First-principles data

Q: What does r2SCAN give for Hf4ZrRh [No. 123]?
A: The V/N is 20.7 A^3/atom.

Q: What does r2SCAN give for Ta3Ga [Cmcm]?
A: The V/N is 17.1 A^3/atom.